Computed values

Cu6Pb (No. 166) was studied in r2SCAN-L, where its unit cell volume (hexagonal axes, 21 atoms) equals 303.1 Å³.
CaLa(O2)2F (No. 1) was studied in r2SCAN, where its unit-cell volume equals 91.98 Å³, its number of atoms in the cell equals 7 and its volume per atom equals 13.14 Å³.
Within r2SCAN, BaLa3 (No. 123) is found to have a cell volume V (Z = 1) of 167.1 Å³.
LiVO2 (No. 166) was studied in r2SCAN, where its cell volume (hexagonal axes) equals 100.0 Å³, its number of atoms in the cell equals 12 and its volume per atom equals 8.335 Å³.
Within r2SCAN+rVV10, Na2In2Te3Se (No. 5) is found to have a unit cell volume (16 atoms) of 559.7 Å³ and a volume per atom of 34.98 Å³.
Within r2SCAN, barytocalcite BaCa(CO3)2 is found to have a volume of the conventional unit cell (20 atoms) of 266.6 Å³ and a volume per atom of 13.33 Å³.
MnB (No. 63) was studied in PBE, where its cell volume equals 66.48 Å³ and its number of formula units Z equals 4.
Ag9Cu (No. 83) was studied in GFN1-xTB (tight binding), where its volume of the unit cell (10 atoms) equals 184.5 Å³.
Cs2RbKF4 (No. 10) was studied in r2SCAN, where its conventional cell volume equals 190.0 Å³ and its number of formula units Z equals 1.
Au (No. 166) was studied in r2SCAN, where its unit cell volume (hexagonal axes, 9 atoms) equals 158.3 Å³.
Within EAM (force field), Co2Pt5Ni3 (C2/m) is found to have a conventional cell volume of 254.5 Å³ and a number of formula units Z of 2.
RbKH2Cl4 (No. 97) was studied in PBEsol+D3(BJ), where its cell volume (16 atoms) equals 360.1 Å³ and its volume per atom equals 22.51 Å³.